Calculated properties

formula	space group	system	method	remark	result	experiment
La5Si3/Si(001) interface, with Zn segregated at the interface	-	-	r2SCAN with HSE06 band edges	this method failed its lab check	electron barrier 0.26 eV; hole barrier 0.86 eV	-
Pd2Si3Y3	#63	hole carriers	HSE06 + spin-orbit coupling	-	highest power factor over relaxation time (900 K) 2.4 ×10¹⁰ W/(m K² s)	-
AuFeMn2N	#123	-	r2SCAN	-	states at the Fermi level 0.32 per eV per atom	-
Co2Pt2Rh5	#12	-	r2SCAN	-	sizes of spin moments (with spin-orbit coupling, Co) 2.26 μB; sizes of spin moments (with spin-orbit coupling, Pt) 0.28 μB; net spin moment (with spin-orbit coupling) 7.57 μB per formula unit	-
BaS4W	#14	-	r2SCAN+rVV10	-	elastic constant (C44) 7.2 GPa; elastic constant (C55) 7.2 GPa; elastic constant (C66) 9.8 GPa; elastic constant (C15) -2.3 GPa; elastic constant (C25) -2.7 GPa; elastic constant (C35) -2.9 GPa	-
SrGd2O4(001) (Pnma) covered by KI(100) (Fm-3m)	-	-	r2SCAN+rVV10 with HSE06 band edges	4f levels left out	valence offset (film less substrate) 0.277 eV; conduction offset (film less substrate) -0.0999 eV	-
CrTi5	#65	-	PBEsol	-	lowest optical phonon at the zone centre (negative if imaginary) -62.02 cm⁻¹	-
Fe3Pd4	I4/mmm	-	r2SCAN	-	largest atomic moment 3.42 μB; magnetisation 1.28 T; size of the spin polarisation at Fermi level 61 %; lead of parallel spins over the best other order 7 meV per magnetic atom	-
HfO2	-	H migration by the interstitial mechanism, monoclinic, charge +1	RPA+ on r2SCAN's orbitals	this method missed its lab check	migration barrier (within the (1 0 0) plane) 0.57 eV	-
tetragonal Heusler CoRh2Sb	-	-	SevenNet-l3i5 (machine-learned potential)	-	lowest optical phonon at the zone centre (negative if imaginary) 89.29 cm⁻¹	-
Li2GeF6	P42/mnm	Tm on Li's site	r2SCAN with HSE06 band edges	-	zero phonon line (hole capture at charge 0) 5.32 eV; relaxation energy (hole capture at charge 0) 2.17 eV; mean phonon energy (hole capture at charge 0) 53 meV; lower bound on the Huang Rhys factor (hole capture at charge 0) 41.0; emission peak if radiative (hole capture at charge 0) 3.15 eV	-
Ag2CuGaSe4	I-4	-	r2SCAN	-	unscreened plasma energy of free electrons 2.87 eV; lowest plasmon 1.95 eV; width of clear window above plasmon 0.00 eV; sunlight absorbed by an opaque piece 56 %; daylight through a 10 nm film 91 %; width of hyperbolic range 0.00 eV	-
MnRh2Zn6	#12	-	r2SCAN	-	log moment slope with log volume 0.34; hydrostatic bulk modulus 131 GPa	-
La2Cu2Zn15	R-3m	-	r2SCAN	-	nearest neighbours (Zn–Zn) 2.53 Å; nearest neighbours (Cu–Cu) 2.61 Å; nearest neighbours (La–Cu) 3.14 Å	-
BaLa3Te4	#65	-	r2SCAN+rVV10	-	elastic constant (C11) 86.3 GPa; elastic constant (C12) 11.3 GPa; elastic constant (C13) 60.6 GPa; elastic constant (C22) 136 GPa; elastic constant (C23) 10.6 GPa; elastic constant (C33) 85.2 GPa	-
CsSe3Sn	#2	hole carriers	r2SCAN + spin-orbit coupling	The undoped crystal's own electrons and holes change the coefficient by 10 μV/K or more up to 10¹⁸ per cm³ at 900 K, and the second set's often at heavier doping and lower temperature too. Those values hang on the gap, and on giving electrons and holes the same relaxation time. r2SCAN usually makes a gap too narrow. HSE06 gives these bands a gap of 1.89 eV	Seebeck coefficient at 300 K (doping 1e+18 per cm³) 589 μV/K; Seebeck coefficient at 300 K (doping 1e+19 per cm³) 392 μV/K; Seebeck coefficient at 300 K (doping 1e+20 per cm³) 208 μV/K; Seebeck coefficient at 300 K (doping 1e+21 per cm³) 89 μV/K	-
K3NaSe8Sn3	#125	-	HSE06	-	calculated band gap 2.5 eV	K3NaSe8Sn3 (tetragonal): band gap = 2.2 eV
C4H10N16O8	#2	-	r2SCAN+rVV10	-	hole mass (at 10° from the normal to the ab plane) 6.0 m_e; hole mass (at 22° from [110]) 29 m_e; hole mass (at 15° from [1−10]) 41 m_e	-
In2Ni2Sc	#129	-	r2SCAN	elastically unstable	elastic constant (C11) 87.8 GPa; elastic constant (C12) 123 GPa; elastic constant (C13) 86.1 GPa; elastic constant (C33) 148 GPa; elastic constant (C44) 0.2 GPa; elastic constant (C66) 55.7 GPa	-
KNF6	R-3m	-	r2SCAN	-	electron mass (in the ab plane) 1.4 m_e; electron mass (along c) 2.0 m_e	-
F7PtY	#14	-	r2SCAN shifted to the HSE06 gap	-	refractive index at 589 nm (along b) 1.63; refractive index at 589 nm (nearly perpendicular to the ab plane) 1.64; refractive index at 589 nm (at 7° from a) 1.65	-
chalcopyrite AlAs2Ga	-	-	HSE06 + spin-orbit coupling	-	undoped carriers of each sign (900 K) 3.4e+14 per cm³	-
La2InGaO6	P21/c	-	r2SCAN	without LO-TO splitting	highest zone-center phonon frequency 651 cm-1	-
Hf2Ru5Si2Ta	#127	-	r2SCAN	-	plasma frequency 2.88 eV; rms Fermi velocity 3.78 ×10⁵ m/s; resistivity times mean free path 24.3 ×10⁻¹⁶ Ω m²; lowest plasma frequency 0.54 eV; highest plasma frequency 4.94 eV; resistivity times mean free path along best axis 8.47 ×10⁻¹⁶ Ω m²	-
Bi2GeSe4	#160	2D sheet, number of layers: 1	rev-vdW-DF2	doubtful	work function 5.1 eV	-
Cs2NaSbO4	I-4	-	r2SCAN	-	volume 22 Å³/atom	-
Na2ZnO2	I4/mmm	-	SevenNet-0 (machine-learned potential)	-	formation energy -1.3 eV/atom	Na2ZnO2 (phase not stated): formation enthalpy = -188 kcal/mol (298 K)
P4RuSi4	#1	missing Si atom, under growth conditions most conducive to the defect, on the 1a site at (0.84, 0.97, 0.69)	r2SCAN with HSE06 band edges	further charges may be stable	formation energy with Fermi level at valence band top (charge 0) 3.10 eV; formation energy with Fermi level at valence band top (charge -1) 4.26 eV; formation energy with Fermi level at valence band top (charge -2) 5.92 eV; formation energy with Fermi level at valence band top (charge -3) 7.98 eV; formation energy with Fermi level at valence band top (charge -4) 10.77 eV	-
CdMg3Te4	#215	missing Cd atom	r2SCAN+rVV10 with HSE06 band edges	-	zero phonon line (electron capture at charge -1) 1.33 eV; relaxation energy (electron capture at charge -1) 0.29 eV; mean phonon energy (electron capture at charge -1) 26 meV; lower bound on the Huang Rhys factor (electron capture at charge -1) 11.5; classical barrier to nonradiative capture (electron capture at charge -1) 0.91 eV; emission peak if radiative (electron capture at charge -1) 1.04 eV	-
SrRuIrSn2	P4/nmm	-	r2SCAN	-	quadrupole coupling size (Ru) 75.9 MHz; highest NQR line (Ru) 22.8 MHz	-
Ba2InOSr	#123	-	r2SCAN+rVV10	-	shear modulus 22.3 GPa; Young's modulus 56.0 GPa; Poisson ratio 0.26; density 5.26 g/cm³; hydrostatic bulk modulus 38.3 GPa; universal anisotropy index 0.10	-
Ba2BiF2	#139	-	r2SCAN+rVV10	-	width of the clear window above the lowest plasmon 1.33 eV; width of the hyperbolic range of photon energy 1.81 eV; chroma C* 52; lightness L* 54; redness a* 45; yellowness b* 26	-